First-principles data

When amorphous Sb2S3 is calculated with r²SCAN+rVV10 (remark: a learned potential made the glass; this method failed its lab check; its conductivities tend to be low), the Allen-Feldman thermal conductivity at 300 K is 0.221 W/(m K) and the thermal diffusivity at 300 K is 0.161 mm²/s. We ran PET-MAD-S 1.6 (machine-learned potential) on trigonal AsAu4Bi2PSr4 (P3m1) and found that its formation energy is -0.90 eV/atom. When tetrataenite (FeNi) is calculated with PBEsol, the density of states within about 0.4 eV of the Fermi level is 0.835 states/eV per atom, the spin polarisation near the Fermi level is -23.86 %, the largest spin moment on one atom is 2.538 μB, the magnetocrystalline anisotropy (positive for an easy axis) is 0.043 meV/atom, the magnetocrystalline anisotropy per volume (positive for an easy axis) is 0.645 MJ/m³ and the orbital moment of the most magnetic element is 0.051 μB. Experimentally, Fe0.5Ni0.5 (alloy, Fm-3m) has an ordered moment of 2.54 μB (single crystal, for Fe, 300 K, disordered, neutron scattering). Experimentally, FeNi (L1_0, P4/mmm) has a magnetic anisotropy constant of 1.3 MJ/m³ (298 K). We ran r²SCAN+rVV10 on TlPaCl6 (R-3) and found that its mean Bader basin volume (Tl) is 32.5 Å³, its mean Bader basin volume (Pa) is 17.6 Å³ and its mean Bader basin volume (Cl) is 33.3 Å³. When the (P_N–P_N) defect complex in wurtzite GaN (P6_3mc) is calculated with HSE06, the metastable transition level above valence band (+2/+1) is 0.86 eV, the metastable transition level below conduction band (+2/+1) is 2.34 eV, the metastable transition level above valence band (+1/0) is 0.82 eV and the metastable transition level below conduction band (+1/0) is 2.38 eV. When a neutral Mo vacancy (site 3 of 3) in TiMo3S6Se2 (Pm) (24-atom cell) is calculated with rVV10 (remark: doubtful: the cell, or its vacuum, may be too small for this result), the density of states within about 0.4 eV of the Fermi level is 0.535 states/eV per atom. When hcp Gd (P6_3/mmc) is calculated with r2SCAN, the theoretical band gap is 0.00 eV. Experimentally, it has a band gap of 0 eV (α, a metal, no gap). We ran SevenNet-l3i5 (machine-learned potential) on monoclinic Co2CrSe4 (C2/m) and found that its formation energy is -0.35 eV/atom. When Cd2ZnSe3 (Imm2) is calculated with r²SCAN+rVV10, the electrons per atom (filled shells, Cd 4d) is 10, the band centre from the valence band top (filled shells, Cd 4d) is -7.95 eV, the electrons per atom (filled shells, Zn 3d) is 10, the band centre from the valence band top (filled shells, Zn 3d) is -6.33 eV, the electrons per atom (filled shells, Se 4p) is 5.2 and the band centre from the valence band top (filled shells, Se 4p) is -2.21 eV. We ran r2SCAN on NaGaGe2O6 (C2/c) and found that its rms displacement at 298 K (Ge, a) is 0.063 Å, its rms displacement at 298 K (Ge, b) is 0.070 Å, its rms displacement at 298 K (Ge, c) is 0.067 Å, its rms displacement at 298 K (O, a) is 0.082 Å, its rms displacement at 298 K (O, b) is 0.094 Å and its rms displacement at 298 K (O, c) is 0.089 Å. We ran r2SCAN on BaCu(TeO3)2 (C2/c) (at 600 K) and found that its lattice thermal conductivity (a) is 0.75 W/(m K), its lattice thermal conductivity (b) is 1.3 W/(m K) and its lattice thermal conductivity (c) is 1.1 W/(m K). When W70Al30 amorphous alloy is calculated with r2SCAN (remark: a learned potential made the glass; some cells are partly ordered; not converged), the thermopower at 300 K is 2.2 μV/K. When orthorhombic FeGeMgO4 (Imma) is calculated with r²SCAN+U, the nearest neighbours (Ge–O) is 1.78 Å, the nearest neighbours (Mg–O) is 2.08 Å and the nearest neighbours (Fe–O) is 2.12 Å. We ran r²SCAN+rVV10 on rhombohedral PbSnTe2 (R3m) and found that its electrons per atom (filled shells, Pb 6s) is 1.9, its band centre from the valence band top (filled shells, Pb 6s) is -8.25 eV, its electrons per atom (filled shells, Pb 6p) is 1.9, its electrons per atom (filled shells, Sn 5s) is 1.9, its band centre from the valence band top (filled shells, Sn 5s) is -6.23 eV and its electrons per atom (filled shells, Sn 5p) is 2.0. We ran r²SCAN+SOC on LuCuGa (P63/mmc) and found that its volume is 17.8 Å³/atom. When Tl3VSe4 (I-43m) is calculated with r²SCAN+rVV10, the formation energy is -0.63 eV/atom. When orthorhombic Al5MoRu6 (Immm) is calculated with r2SCAN, the colour CIELAB (L*) is 76, the colour CIELAB (a*) is -2, the colour CIELAB (b*) is -3 and the colour CIELAB (C*) is 4. We ran r²SCAN+SOC on tetragonal CsF6KLuNa (I-4) and found that its formation energy is -3.57 eV/atom. When tetragonal FrNa2NbO4 (I-42m) is calculated with r²SCAN with spin–orbit coupling, the valence spin splitting is 0.00 meV and the conduction spin splitting is 0.00 meV. We ran r²SCAN+rVV10 on triclinic KMg2(HPO4)(PO4)·15H2O (P1) and found that its theoretical band gap is 5.29 eV. We ran r2SCAN on a (10-10)-oriented hexagonal AgErPb surface (P-62m) (Pb termination above Er and, on the other side, Ag termination above AgErPb) and found that its mean surface energy is 1.09 J/m² and its mean tensile surface stress averaged over directions is 0.7 N/m. We ran r2SCAN on Zr2Pd2Cu2GaAl (P-4m2) and found that its elastic constant (C11) is 207 GPa, its elastic constant (C12) is 107 GPa, its elastic constant (C13) is 140 GPa, its elastic constant (C33) is 174 GPa, its elastic constant (C44) is 48.9 GPa and its elastic constant (C66) is 16.3 GPa. When orthorhombic Cd3GeS3Te (Amm2) (-3% biaxial strain in the (001) plane) is calculated with PBEsol, the volume is 25.0 Å³/atom. When monoclinic BaS2Sn (P2_1/c) is calculated with BEEF-vdW, the theoretical band gap is 1.72 eV. In the lab, it shows a band gap of 2.4 eV (monoclinic).